When Nb$_{4}$FeGa [No. 124] is calculated with DFT-r2SCAN, the nearest-neighbour spacing d(Fe–Fe) is 2.52 Å, the nearest-neighbour spacing d(Ga–Ga) is 2.52 Å and the Nb–Fe nearest-neighbor distance is 2.62 Å.

When ordered Cd$_{0.5}$Zn$_{0.5}$Se [No. 62] is calculated with r²SCAN+rVV10, the Zn–Se nearest-neighbor distance is 2.42 Å and the Cd–Se nearest-neighbor distance is 2.62 Å.

We ran r²SCAN+rVV10 on Fr$_{2}$NaPuI$_{6}$ [No. 225] and found that its Pu–I nearest-neighbor distance is 3.06 Å, its Na–I nearest-neighbor distance is 3.07 Å and its Fr–I nearest-neighbor distance is 4.33 Å.

We ran DFT-r2SCAN on USc2C3 [Immm] and found that its U–C nearest-neighbor distance is 2.33 Å and its Sc–C nearest-neighbor distance is 2.37 Å.

When gallium orthoniobate [No. 109] is calculated with DFT-r2SCAN, the Nb–O nearest-neighbor distance is 1.92 Å and the Ga–O nearest-neighbor distance is 1.96 Å.

When NdAuO$_{3}$ [No. 57] is calculated with DFT-r2SCAN, the Au–O nearest-neighbor distance is 1.98 Å and the Nd–O nearest-neighbor distance is 2.39 Å.

When LaPt7Sb2P2 [I4/mmm] is calculated with DFT-r2SCAN, the Pt–P nearest-neighbor distance is 2.29 Å, the Pt–Sb nearest-neighbor distance is 2.68 Å and the La–Pt nearest-neighbor distance is 2.81 Å.

We ran DFT-r2SCAN on MgAgGa [No. 189] and found that its Ag–Ga nearest-neighbor distance is 2.71 Å and its Mg–Ag nearest-neighbor distance is 2.83 Å.

We ran r²SCAN+rVV10 on KBa2Br5 [Immm] and found that its Ba–Br nearest-neighbor distance is 3.06 Å and its K–Br nearest-neighbor distance is 3.82 Å.

We ran DFT-r2SCAN on AgAl [No. 59] and found that its Ag–Al nearest-neighbor distance is 2.69 Å.

When ZrNb$_{2}$W [No. 123] is calculated with DFT-r2SCAN, the Nb–W nearest-neighbor distance is 2.78 Å and the Zr–Nb nearest-neighbor distance is 3.01 Å.

We ran DFT-r2SCAN on V$_{2}$CrCo [No. 123] and found that its V–Co nearest-neighbor distance is 2.51 Å and its V–Cr nearest-neighbor distance is 2.51 Å.

We ran r²SCAN+rVV10 on Hg2SiO4 [Fddd] and found that its Si–O nearest-neighbor distance is 1.64 Å and its Hg–O nearest-neighbor distance is 2.05 Å.

We ran r²SCAN+rVV10 on InAt [No. 63] and found that its In–At nearest-neighbor distance is 3.30 Å.

We ran DFT-r2SCAN on FeIr$_{2}$ [No. 12] and found that its Fe–Ir nearest-neighbor distance is 2.62 Å.

We ran r²SCAN+rVV10 on Sr3In2Bi4 [Pnnm] and found that its In–Bi nearest-neighbor distance is 2.92 Å and its Sr–Bi nearest-neighbor distance is 3.31 Å.